Simulation summary

At the r2SCAN+rVV10 level, BiSbSe3 in Pnma (for T = 300 K) shows a frequency below which heat is carried (50%) of 24 cm-1 and a frequency below which heat is carried (90%) of 84 cm-1. According to DFT (r2SCAN), Rb2ZnH4 in Pnma has a shear modulus of 11 GPa and a Young's modulus of 28 GPa. At the hybrid DFT (HSE06) level, C14H12BrNO in P-1 shows a calculated least direct gap of 2.79 eV and a calculated band gap with spin-orbit coupling of 2.79 eV. At the DFT (r2SCAN) level, LaCu2F6 in C2/m shows a nearest neighbours (Cu–F) of 1.95 Å and a nearest neighbours (La–F) of 2.34 Å. At the DFT (r2SCAN) level, UCrS3 in Pnma shows a plasma frequency of 1.14 eV, a rms Fermi velocity of 1.27 ×10⁵ m/s, a lowest plasma frequency of 0.47 eV and a highest plasma frequency of 1.51 eV. According to hybrid DFT (HSE06), the (010) surface of Sm3InS6 in Pnnm (ending in Sm over S and S, from the bulk band edges) (remark: 4f levels left out) has a surface ionization energy of 5.34 eV. At the DFT (r2SCAN) level, the (10-14) surface plane of SrHfB2O6 in R-3 shows a surface energy of 0.89 J/m2. At the r2SCAN+U level, MnCrTiP3O12 in R3c shows a vibrational free energy (50 K) of 92 meV/atom, a vibrational free energy (100 K) of 91 meV/atom, a vibrational free energy (200 K) of 84 meV/atom, a vibrational free energy (298 K) of 71 meV/atom, a vibrational free energy (600 K) of -1 meV/atom and a vibrational free energy (1000 K) of -147 meV/atom.